Computed values

According to r²SCAN, LaMg2Ag2 (I4/mmm) has a colour CIELAB (L*) of 84, a colour CIELAB (a*) of 4, a colour CIELAB (b*) of 5 and a colour CIELAB (C*) of 6.
At the r²SCAN+rVV10 level, 2H-tungsten disulfide (P63/mmc) shows a mean Bader basin volume (W) of 12.7 Å³ and a mean Bader basin volume (S) of 20.8 Å³.